First-principles data

Calculations on LiAg2RuF8 (#10) with r2SCAN meta-GGA yield a distance to the convex hull of 60 meV atom⁻¹, an E$_{coh}$ per atom of 3.61 eV/atom, a N(E$_{F}$) of 0.12 per eV per atom, a bare linear specific-heat coefficient γ$_{b}$ of 3.4 mJ/(mol K²) and a mass density of 4.55 g/cm³. Calculations on CoCuP (P4/nmm) with r2SCAN meta-GGA yield a distance to the convex hull of 76 meV atom⁻¹, an E$_{coh}$ per atom of 4.26 eV/atom, a N(E$_{F}$) of 0.63 per eV per atom, a bare linear specific-heat coefficient γ$_{b}$ of 4.47 mJ/(mol K²) and a mass density of 7.20 g/cm³. With r2SCAN meta-GGA, we obtain for Pd$_{6}$CuZn$_{2}$ intermetallic (Fmmm) a distance to the convex hull of 5 meV atom⁻¹, an E$_{coh}$ per atom of 3.84 eV/atom, a N(E$_{F}$) of 0.39 per eV per atom, a bare linear specific-heat coefficient γ$_{b}$ of 8.37 mJ/(mol K²) and a mass density of 10.9 g/cm³. Calculations on MgBe$_{13}$ intermetallic (Fm$\bar{3}$c) with r2SCAN meta-GGA yield a distance to the convex hull of 0.0 meV atom⁻¹, an E$_{coh}$ per atom of 3.65 eV/atom, a N(E$_{F}$) of 0.10 per eV per atom, a bare linear specific-heat coefficient γ$_{b}$ of 3.4 mJ/(mol K²) and a mass density of 1.83 g/cm³. Experiment gives it a density of 1.79 g/cm³ (298 K). Calculations on CoPd$_{9}$Au$_{2}$ intermetallic (P4/mmm) with r2SCAN meta-GGA yield a distance to the convex hull of 9 meV atom⁻¹, an E$_{coh}$ per atom of 4.08 eV/atom, a N(E$_{F}$) of 0.90 per eV per atom, a bare linear specific-heat coefficient γ$_{b}$ of 25.4 mJ/(mol K²), a mass density of 12.9 g/cm³ and a heat of formation with spin-orbit effects included of -0.046 eV/atom. Calculations on RbAg2ReCl8 (P-1) with r2SCAN+rVV10 yield a distance to the convex hull of 53 meV atom⁻¹, an E$_{coh}$ per atom of 3.18 eV/atom, a N(E$_{F}$) of 0.23 per eV per atom, a bare linear specific-heat coefficient γ$_{b}$ of 6.6 mJ/(mol K²), a mass density of 4.24 g/cm³ and a heat of formation with spin-orbit effects included of -1.035 eV/atom. Calculations on Hf$_{2}$ZrO (hafnium zirconium oxide) (Pnna) with r2SCAN meta-GGA yield a distance to the convex hull of 15 meV atom⁻¹, an E$_{coh}$ per atom of 6.78 eV/atom, a N(E$_{F}$) of 0.41 per eV per atom, a bare linear specific-heat coefficient γ$_{b}$ of 3.88 mJ/(mol K²), a mass density of 11.03 g/cm³ and a heat of formation with spin-orbit effects included of -1.469 eV/atom. Calculations on Sr$_{2}$Au$_{3}$Al$_{5}$ intermetallic (Ibam) with r2SCAN meta-GGA yield a distance to the convex hull of 4 meV atom⁻¹, an E$_{coh}$ per atom of 3.80 eV/atom, a N(E$_{F}$) of 0.39 per eV per atom, a bare linear specific-heat coefficient γ$_{b}$ of 9.3 mJ/(mol K²), a mass density of 7.05 g/cm³ and a heat of formation with spin-orbit effects included of -0.641 eV/atom. With r2SCAN meta-GGA, we obtain for Zr$_{10}$IrSb$_{5}$ (zirconium iridium antimonide) (I422) a distance to the convex hull of 13 meV atom⁻¹, an E$_{coh}$ per atom of 5.60 eV/atom, a N(E$_{F}$) of 0.70 per eV per atom, a bare linear specific-heat coefficient γ$_{b}$ of 26.4 mJ/(mol K²), a mass density of 8.17 g/cm³ and a heat of formation with spin-orbit effects included of -0.800 eV/atom. Calculations on Ag$_{2}$BiO$_{3}$ (silver bismuth oxide) (Pnna) with r2SCAN meta-GGA yield a distance to the convex hull of 13 meV atom⁻¹, an E$_{coh}$ per atom of 3.39 eV/atom, a N(E$_{F}$) of 0.06 per eV per atom, a bare linear specific-heat coefficient γ$_{b}$ of 0.78 mJ/(mol K²), a mass density of 8.57 g/cm³ and a heat of formation with spin-orbit effects included of -0.546 eV/atom. With r2SCAN meta-GGA, we obtain for Sr2IrAgAl4 (Amm2) a distance to the convex hull of 58 meV atom⁻¹, an E$_{coh}$ per atom of 3.99 eV/atom, a N(E$_{F}$) of 0.46 per eV per atom, a bare linear specific-heat coefficient γ$_{b}$ of 8.64 mJ/(mol K²), a mass density of 5.28 g/cm³ and a heat of formation with spin-orbit effects included of -0.493 eV/atom. With r2SCAN meta-GGA, we obtain for Zr$_{8}$Te$_{2}$S (C2/m) a distance to the convex hull of 40 meV atom⁻¹, an E$_{coh}$ per atom of 5.54 eV/atom, a N(E$_{F}$) of 0.62 per eV per atom, a bare linear specific-heat coefficient γ$_{b}$ of 16.2 mJ/(mol K²), a mass density of 6.91 g/cm³ and a heat of formation with spin-orbit effects included of -0.717 eV/atom. Calculations on ErPdAl intermetallic (P$\bar{6}$2m) with r2SCAN meta-GGA yield a distance to the convex hull of 13 meV atom⁻¹, a N(E$_{F}$) of 0.63 per eV per atom, a bare linear specific-heat coefficient γ$_{b}$ of 4.47 mJ/(mol K²) and a mass density of 8.62 g/cm³. With r2SCAN meta-GGA, we obtain for Ca2Zn2Ga3 (C2/m) a distance to the convex hull of 105 meV atom⁻¹, an E$_{coh}$ per atom of 2.62 eV/atom, a N(E$_{F}$) of 0.41 per eV per atom, a bare linear specific-heat coefficient γ$_{b}$ of 6.79 mJ/(mol K²) and a mass density of 4.95 g/cm³. With r2SCAN meta-GGA, we obtain for SrMgAu$_{2}$Si (strontium magnesium gold silicide) (I$\bar{4}$m2) a distance to the convex hull of 99 meV atom⁻¹, an E$_{coh}$ per atom of 3.58 eV/atom, a N(E$_{F}$) of 0.41 per eV per atom, a bare linear specific-heat coefficient γ$_{b}$ of 4.85 mJ/(mol K²), a mass density of 8.19 g/cm³ and a heat of formation with spin-orbit effects included of -0.602 eV/atom. With r2SCAN meta-GGA, we obtain for BaAcAg$_{4}$ intermetallic (P6/mmm) a distance to the convex hull of 2 meV atom⁻¹, an E$_{coh}$ per atom of 3.14 eV/atom, a N(E$_{F}$) of 0.62 per eV per atom, a bare linear specific-heat coefficient γ$_{b}$ of 8.82 mJ/(mol K²), a mass density of 7.71 g/cm³ and a heat of formation with spin-orbit effects included of -0.304 eV/atom. With r2SCAN meta-GGA, we obtain for TaNb$_{2}$Tc$_{3}$ intermetallic (P4/mmm) a distance to the convex hull of 1 meV atom⁻¹, an E$_{coh}$ per atom of 7.07 eV/atom, a N(E$_{F}$) of 0.26 per eV per atom, a bare linear specific-heat coefficient γ$_{b}$ of 3.66 mJ/(mol K²), a mass density of 11.43 g/cm³ and a heat of formation with spin-orbit effects included of -0.476 eV/atom. Calculations on Y5TiAs6 (C2/m) with r2SCAN meta-GGA yield a distance to the convex hull of 65 meV atom⁻¹, an E$_{coh}$ per atom of 5.17 eV/atom, a N(E$_{F}$) of 0.25 per eV per atom, a bare linear specific-heat coefficient γ$_{b}$ of 7.1 mJ/(mol K²) and a mass density of 5.60 g/cm³. With r2SCAN meta-GGA, we obtain for HfTa$_{5}$Mo$_{4}$ intermetallic (P4/mmm) a distance to the convex hull of 41 meV atom⁻¹, an E$_{coh}$ per atom of 6.99 eV/atom, a N(E$_{F}$) of 0.91 per eV per atom, a bare linear specific-heat coefficient γ$_{b}$ of 21.3 mJ/(mol K²), a mass density of 14.07 g/cm³ and a heat of formation with spin-orbit effects included of -0.131 eV/atom. Calculations on BaRhCu2 (R3m) with r2SCAN meta-GGA yield a distance to the convex hull of 0.0 meV atom⁻¹, an E$_{coh}$ per atom of 3.94 eV/atom, a N(E$_{F}$) of 0.45 per eV per atom, a bare linear specific-heat coefficient γ$_{b}$ of 4.20 mJ/(mol K²) and a mass density of 7.00 g/cm³. With r2SCAN meta-GGA, we obtain for La$_{2}$Ni$_{3}$CuGe$_{4}$ (lanthanum nickel copper germanide) (P$\bar{4}$m2) a distance to the convex hull of 5 meV atom⁻¹, an E$_{coh}$ per atom of 4.80 eV/atom, a N(E$_{F}$) of 0.48 per eV per atom, a bare linear specific-heat coefficient γ$_{b}$ of 11.3 mJ/(mol K²) and a mass density of 7.76 g/cm³. With r2SCAN meta-GGA, we obtain for La$_{2}$GaSi$_{2}$ (lanthanum gallium silicide) (C2/m) a distance to the convex hull of 36 meV atom⁻¹, an E$_{coh}$ per atom of 4.78 eV/atom, a N(E$_{F}$) of 0.30 per eV per atom, a bare linear specific-heat coefficient γ$_{b}$ of 3.55 mJ/(mol K²) and a mass density of 5.51 g/cm³. With r2SCAN meta-GGA, we obtain for Ta$_{4}$CoAl intermetallic (P4/mcc) a distance to the convex hull of 53 meV atom⁻¹, an E$_{coh}$ per atom of 6.89 eV/atom, a N(E$_{F}$) of 0.89 per eV per atom, a bare linear specific-heat coefficient γ$_{b}$ of 12.54 mJ/(mol K²), a mass density of 13.71 g/cm³ and a heat of formation with spin-orbit effects included of -0.207 eV/atom. Calculations on PdRhLa$_{2}$P$_{2}$O$_{2}$ (P$\bar{4}$m2) with r2SCAN meta-GGA yield a distance to the convex hull of 25 meV atom⁻¹, an E$_{coh}$ per atom of 5.90 eV/atom, a N(E$_{F}$) of 0.36 per eV per atom, a bare linear specific-heat coefficient γ$_{b}$ of 6.80 mJ/(mol K²) and a mass density of 6.78 g/cm³.